Computed values

| Crystal | Space group | Functional | Result |
|---|---|---|---|
| Mn3FeP4 | Pm | DFT-r2SCAN | largest spin moment within a sphere 2.35 μB |
| Ba2MnNbO6 | C2/c | r2SCAN+U | largest spin moment within a sphere 3.39 μB; best other order less best altermagnet -19 meV per magnetic atom |
| Cs3Li2PuBr9 | P-3m1 | r2SCAN+U | largest spin moment within a sphere 4.04 μB |
| Li8NbO6 | P-1 | DFT-r2SCAN | largest spin moment within a sphere 0.46 μB |